Simulation summary

C₂₆H₂₈O₂S₄ [P1̄]
functional: r2SCAN+rVV10
field gradient Vzz (O): -14.6 ×10²¹ V/m²
field gradient's asymmetry (O): 0.06
quadrupole coupling size (O): 9.04 MHz
highest NQR line (O): 2.71 MHz

Ge₄₂Sb₂₁Te₃₇ glass
functional: r2SCAN+rVV10
remark: a learned potential made the glass
density: 5.710 g/cm³
Young's modulus: 34.321 GPa
mean coordination: 3.137
mean bond length: 2.699 Å
formation energy: 0.089 eV/atom

NpFr₄F₁₀ [I4/m]
functional: r2SCAN+U
other spins edge below the valence band top: 0.03 eV
other spins edge above the conduction band bottom: 0.87 eV

SrRbCl₃ [P4/mbm]
functional: PBE0
calculated band gap: 6.92 eV

CoTi₅Sb₂ [I4/mcm]
functional: DFT (r2SCAN)
bulk modulus: 118 GPa

CH5B9Br5Cs [P4/nmm]
functional: r2SCAN with spin–orbit coupling
valence spin splitting: 0.00 meV
valence spin splitting coefficient α: 0.00 eV Å
conduction spin splitting: 0.00 meV
conduction spin splitting coefficient α: 0.00 eV Å

Au₂PtCa₃ [Cmmm]
functional: DFT (r2SCAN)
energy of formation: -0.87 eV/atom

ZrSiO4 [I41/amd], vacancy of O next to a vacancy of Si
functional: PBE0
remark: v_O–v_Si can rearrange into a lower defect; v_Si can rearrange into a lower defect
binding energy (positive if they attract) (v_O(+2) + v_Si(-4) → v_O–v_Si(-2)): 5.61 eV
binding energy (positive if they attract) (v_O(+1) + v_Si(-4) → v_O–v_Si(-3)): 3.54 eV

Y₂Cs₃Br₉ (011̄2) [R3̄c], Br-terminated, with Cs beneath, from the bulk band edges
functional: r2SCAN+rVV10
surface ionization energy: 7.10 eV

amorphous Ge38As10Si10Se42
functional: a learned potential
density: 4.368 g/cm³
number density: 37.016 atoms/nm³
mean coordination: 3.072

Rb3Sb2Br9 [P-3m1]
functional: r2SCAN+rVV10 shifted to the HSE06 gap
calculated onset above band gap: 0.04 eV
onset of direct absorption at 10 per μm: 2.69 eV
direct absorption at 589 nm: 0.00 per μm
efficiency of an ideal solar cell 0.5 μm thick by direct absorption: 14.4 %

GaInZn₃O₆ [R3m], Mg incorporated on the Ga sublattice (MgGa), in the growth regime where the defect forms most readily
functional: r2SCAN with HSE06 band edges
remark: further charges may be stable
formation energy with Fermi level at valence band top (charge +1): 1.97 eV
formation energy with Fermi level at valence band top (charge 0): 1.37 eV
formation energy with Fermi level at valence band top (charge -1): 1.89 eV

Sr₆CaZrB₆O₁₈ [R3̄], Al incorporated on the Zr sublattice (AlZr)
functional: DD-RSH-CAM
remark: further charges may be stable
transition level above valence band (0/-1): 2.24 eV
transition level below conduction band (0/-1): 6.04 eV

SnPbS₂ [R3̄m], ε_biax = +1% in the (0001) plane
functional: DFT (PBEsol)
remark: without LO-TO splitting
top optical phonon: 225 cm-1

IrTiBaO₆ [P312]
functional: DFT (r2SCAN)
distance to the next valence band of its spin: 0.05 eV

C₁₂H₂₈N₆NiO₆ [P1̄]
functional: r2SCAN+rVV10
bulk over shear modulus: 2.06
longitudinal sound speed: 4.09 km/s
transverse sound speed: 2.22 km/s
mean sound speed: 2.48 km/s
Debye temperature: 373 K
minimum lattice thermal conductivity: 1.2 W/(m K)